First-principles data

crystal, space group, case, theory, adsorption energy of intact CH4 (r²SCAN) [eV]
potassium aluminum antimonide (KAlSb4), No. 62, (101) surface, r2SCAN meta-GGA, -0.15